First-principles data

DFT (r2SCAN) predicts that Ta2W3 [P4/mmm] has a cell volume V (Z = 2) of 165.9 Å³. DFT (r2SCAN) predicts that tetragonal CaIn [I4/mmm] has a cell volume V (16 atoms) of 450.4 Å³. DFT-PBEsol predicts that monoclinic Ca2W2N5 [C2/m] has a cell volume V (Z = 2) of 259.5 Å³ and a volume per atom of 14.41 Å³. DFT (r2SCAN) gives tetragonal NbRhNi2 [P4/mmm] a cell volume V (Z = 1) of 51.63 Å³. vdW-DF3-opt2 predicts that cubic HfAuMg2 [F-43m] has a cell volume V (Z = 4) of 302.9 Å³. DFT-PBEsol predicts that monoclinic SiGe2P4 [P21/m] has a cell volume V of 313.9 Å³ and a number of atoms in the cell of 14. rigid-ion Morse (force field) predicts that orthorhombic Sn3GeO8 [C222] has a cell volume V of 298.2 Å³ and a number of formula units Z of 2. hybrid DFT (HSE06) predicts that tetragonal PtPd2Cu [P4/mmm] has a cell volume V of 57.08 Å³ and a number of formula units Z of 1. DFT (r2SCAN) predicts that orthorhombic Th3AuC [Cmcm] has a cell volume V (Z = 4) of 494.2 Å³. DFT-PBE predicts that γ-Si3N4 [Fd-3m] has a cell volume V of 472.3 Å³, a number of atoms in the cell of 56 and a volume per atom of 8.434 Å³. PET-OMAD-S (machine-learned potential) gives hexagonal InScO3 [P63/mmc] a cell volume V of 127.4 Å³, a number of formula units Z of 2 and a volume per atom of 12.74 Å³. DFT (r2SCAN) predicts that In4AlAs3Sb2 [Cm] has a cell volume V of 598.6 Å³ and a number of formula units Z of 2.